Calculated properties

According to HSE06, substitutional magnesium on the holmium site (Mg(Ho)) in CsHoZnTe3 [Cmcm] (remark: further charges may be stable; 4f levels left out) has a trap level E_t − E_v (−1/+1) of 0.15 eV and a trap depth E_c − E_t (−1/+1) of 1.92 eV.

According to HSE06, an erbium interstitial (Er(i)) in Er2HfS5 [Pnma] (remark: 4f levels left out) has a trap level E_t − E_v (+2/+3) of 1.31 eV and a trap depth E_c − E_t (+2/+3) of 0.77 eV.

At the HSE06 level, antisite hafnium on the barium sublattice (Hf(Ba)) in Ba2HfTiO6 [P4mm] (remark: further charges may be stable) shows a trap level E_t − E_v (+1/+2) of 3.63 eV and a trap depth E_c − E_t (+1/+2) of 0.42 eV.

According to DD-RSH-CAM, V on W's site in Ba2CaWO6 [I4/m] (remark: further charges may be stable) has a trap level E_t − E_v (−1/+1) of 2.50 eV, a trap depth E_c − E_t (−1/+1) of 3.08 eV, a trap level E_t − E_v (−2/−1) of 3.24 eV and a trap depth E_c − E_t (−2/−1) of 2.34 eV.

According to r2SCAN with HSE06 band edges, substitutional carbon on the phosphorus site (C(P)) in Zn2Si2As3P [C2] has a trap level E_t − E_v (−1/0) of 0.03 eV and a trap depth E_c − E_t (−1/0) of 1.76 eV.

At the r2SCAN+rVV10 with HSE06 band edges level, substitutional fluorine on the tellurium site (F(Te)) in MgInAlTe4 [I-4] (remark: further charges may be stable) shows a trap level E_t − E_v (−1/+1) of 1.05 eV and a trap depth E_c − E_t (−1/+1) of 1.13 eV.

According to HSE06, substitutional carbon on the oxygen site (C(O)) in Y6TeO12 [R-3] (site 18f at 0.04 0.18 0.89) has a trap level E_t − E_v (+3/+4) of 1.84 eV, a trap depth E_c − E_t (+3/+4) of 2.91 eV, a trap level E_t − E_v (0/+1) of 3.01 eV and a trap depth E_c − E_t (0/+1) of 1.74 eV.

At the HSE06 level, a magnesium interstitial (Mg(i)) in 6H-rubidium magnesium fluoride (remark: further charges may be stable) shows a trap level E_t − E_v (+1/+2) of 6.84 eV, a trap depth E_c − E_t (+1/+2) of 2.46 eV, a trap level E_t − E_v (0/+1) of 7.98 eV and a trap depth E_c − E_t (0/+1) of 1.32 eV.

According to r2SCAN, interstitial Zn in amorphous SiO2 (mean over sites) (remark: the same calculation in HSE06 failed its lab check; a learned potential made the glass) has a trap level E_t − E_v (+1/+2) of 1.96 eV and a trap level E_t − E_v (0/+1) of 2.60 eV.

According to r2SCAN with HSE06 band edges, an interstitial sodium atom (Na(i)) in B-tantala (remark: further charges may be stable) has a trap level E_t − E_v (0/+1) of 4.48 eV and a trap depth E_c − E_t (0/+1) of 0.21 eV.

At the r2SCAN with HSE06 band edges level, substitutional cobalt on the magnesium site (Co(Mg)) in Mg3Nb2O8 [Cmce] (site 8e at 0.25 0.13 0.25) shows a trap level E_t − E_v (+1/+2) of 0.71 eV, a trap depth E_c − E_t (+1/+2) of 5.40 eV, a trap level E_t − E_v (0/+1) of 2.24 eV, a trap depth E_c − E_t (0/+1) of 3.87 eV, a trap level E_t − E_v (−1/0) of 4.71 eV and a trap depth E_c − E_t (−1/0) of 1.40 eV.

At the DD-RSH-CAM level, substitutional aluminum on the magnesium site (Al(Mg)) in MgZnSe2 [Cm] (site 2a at 0.25 0 0.74) shows a trap level E_t − E_v (0/+1) of 3.74 eV and a trap depth E_c − E_t (0/+1) of 0.04 eV.

At the PBE0 level, Si on Hf's site next to Ta on Hf's site in HfO2 [Pca21] (remark: some electrons of Si_Hf–Ta_Hf(-6) may be the host's own; Si_Hf–Ta_Hf(-6) may not be converged; some electrons of Si_Hf–Ta_Hf(-7) may be the host's own; Si_Hf–Ta_Hf(-7) may not be converged; the host may rearrange around Si_Hf–Ta_Hf(-6)) shows a trap level E_t − E_v (−7/−6) of 6.23 eV.

According to PBE0, a vacancy of Ge next to interstitial H in rutile GeO2 [P42/mnm] (remark: the host may rearrange around v_Ge–H_i(+1); the host may rearrange around v_Ge–H_i(0); v_Ge–H_i can rearrange into a lower defect) has a trap level E_t − E_v (0/+1) of 1.47 eV.

According to HSE06, a nitrogen monovacancy (V(N)) in ScWN3 [P2_1/m] (site 2e at 0.78 0.25 0.76) (remark: further charges may be stable) has a trap level E_t − E_v (+2/+3) of 1.70 eV, a trap depth E_c − E_t (+2/+3) of 0.89 eV, a trap level E_t − E_v (+1/+2) of 1.89 eV and a trap depth E_c − E_t (+1/+2) of 0.70 eV.

According to DD-RSH-CAM, substitutional niobium on the aluminum site (Nb(Al)) in corundum (aluminum oxide) has a trap level E_t − E_v (+1/+2) of 4.38 eV, a trap depth E_c − E_t (+1/+2) of 5.67 eV, a trap level E_t − E_v (0/+1) of 5.67 eV, a trap depth E_c − E_t (0/+1) of 4.38 eV, a trap level E_t − E_v (−1/0) of 8.03 eV and a trap depth E_c − E_t (−1/0) of 2.02 eV.

At the r2SCAN with HSE06 band edges level, substitutional copper on the strontium site (Cu(Sr)) in cubic perovskite STO (remark: The perfect crystal gains by a distortion that a defect or a carrier set off in another calculation, so it is probably unstable at 0 K, and these numbers are for the undistorted form) shows a trap level E_t − E_v (0/+1) of 1.35 eV, a trap depth E_c − E_t (0/+1) of 1.99 eV, a trap level E_t − E_v (−1/0) of 2.29 eV and a trap depth E_c − E_t (−1/0) of 1.04 eV.

At the r2SCAN with HSE06 band edges level, substitutional chlorine on the oxygen site (Cl(O)) in zinc blende ZnO (remark: further charges may be stable) shows a trap level E_t − E_v (0/+1) of 2.37 eV and a trap depth E_c − E_t (0/+1) of 0.03 eV.

At the r2SCAN+rVV10 with HSE06 band edges level, substitutional magnesium on the copper site (Mg(Cu)) in P-copper(I) tetrathiomolybdate (remark: further charges may be stable) shows a trap level E_t − E_v (0/+1) of 0.89 eV and a trap depth E_c − E_t (0/+1) of 0.94 eV.

At the HSE06 level, Cr on Al's site in Al7BN8 [Cm] (site 4b at 0.34 0.24 0.17) shows a trap level E_t − E_v (−1/0) of 3.38 eV, a trap depth E_c − E_t (−1/0) of 1.68 eV, a trap level E_t − E_v (−2/−1) of 4.50 eV and a trap depth E_c − E_t (−2/−1) of 0.55 eV.

At the HSE06 level, antisite tellurium on the molybdenum sublattice (Te(Mo)) in Zn2MoO4(TeO3) [P2_1] shows a trap level E_t − E_v (−2/0) of 3.16 eV and a trap depth E_c − E_t (−2/0) of 1.64 eV.

At the r2SCAN with HSE06 band edges level, a silicon monovacancy (V(Si)) in MgCdSi2As4 [I-4] (site 2d at 0 0.5 0.75) (remark: further charges may be stable) shows a trap level E_t − E_v (+1/+2) of 0.52 eV, a trap depth E_c − E_t (+1/+2) of 1.36 eV, a trap level E_t − E_v (0/+1) of 0.53 eV, a trap depth E_c − E_t (0/+1) of 1.35 eV, a trap level E_t − E_v (−3/0) of 1.33 eV and a trap depth E_c − E_t (−3/0) of 0.56 eV.

At the HSE06 level, a germanium interstitial (Ge(i)) in strontium orthogermanate [P2_1/c] shows a trap level E_t − E_v (+2/+4) of 2.42 eV, a trap depth E_c − E_t (+2/+4) of 3.11 eV, a trap level E_t − E_v (0/+2) of 3.41 eV, a trap depth E_c − E_t (0/+2) of 2.12 eV, a trap level E_t − E_v (−2/0) of 4.49 eV and a trap depth E_c − E_t (−2/0) of 1.04 eV.

At the r2SCAN+rVV10 with HSE06 band edges level, substitutional nitrogen on the sulfur site (N(S)) in AgScP2S6 [P-31c] (remark: further charges may be stable) shows a trap level E_t − E_v (−1/0) of 0.87 eV and a trap depth E_c − E_t (−1/0) of 2.09 eV.

At the r2SCAN+rVV10 with HSE06 band edges level, substitutional fluorine on the selenium site (F(Se)) in ScSbSe3 [P2_1/m] (site 2e at 0.09 0.25 0.83) shows a trap level E_t − E_v (0/+1) of 0.43 eV, a trap depth E_c − E_t (0/+1) of 0.70 eV, a trap level E_t − E_v (−1/0) of 1.03 eV and a trap depth E_c − E_t (−1/0) of 0.10 eV.

According to r2SCAN with HSE06 band edges, an interstitial hydrogen atom (H(i)) in benitoite-type BaSnSi3O9 (remark: further charges may be stable) has a trap level E_t − E_v (−1/+1) of 4.24 eV and a trap depth E_c − E_t (−1/+1) of 1.56 eV.

At the r2SCAN with HSE06 band edges level, substitutional aluminum on the silicon site (Al(Si)) in Ho2Si4CN6 [P2_1/c] (site 4e at 0.18 0.23 0.66) (remark: further charges may be stable; 4f levels left out) shows a trap level E_t − E_v (−1/0) of 0.55 eV and a trap depth E_c − E_t (−1/0) of 3.87 eV.

According to HSE06, a sulfur interstitial (S(i)) in spinel AgIn5S8 has a trap level E_t − E_v (0/+1) of 0.45 eV and a trap depth E_c − E_t (0/+1) of 0.50 eV.

According to HSE06, a germanium–sulfur defect pair (Ge(Al)–S(N)) in 2H-aluminum nitride has a trap level E_t − E_v (0/+2) of 3.88 eV, a trap depth E_c − E_t (0/+2) of 1.72 eV, a trap level E_t − E_v (−1/0) of 5.29 eV, a trap depth E_c − E_t (−1/0) of 0.31 eV, a trap level E_t − E_v (−2/−1) of 5.52 eV and a trap depth E_c − E_t (−2/−1) of 0.08 eV.

According to r2SCAN with HSE06 band edges, substitutional nitrogen on the oxygen site (N(O)) in cubic barium tin oxide [Pm-3m] has a trap level E_t − E_v (0/+1) of 1.33 eV, a trap depth E_c − E_t (0/+1) of 1.18 eV, a trap level E_t − E_v (−1/0) of 2.30 eV and a trap depth E_c − E_t (−1/0) of 0.21 eV.

According to HSE06, Cl on O's site in Mg4Nb2O9 [P-3c1] (site 12g at 0.03 0.35 0.92) has a trap level E_t − E_v (0/+1) of 4.19 eV, a trap depth E_c − E_t (0/+1) of 1.08 eV, a trap level E_t − E_v (−1/0) of 4.48 eV and a trap depth E_c − E_t (−1/0) of 0.79 eV.

According to r2SCAN with HSE06 band edges, a vanadium interstitial in LaV3O9 [P2_1/m] (remark: further charges may be stable) has a trap level E_t − E_v (0/+2) of 2.95 eV and a trap depth E_c − E_t (0/+2) of 1.25 eV.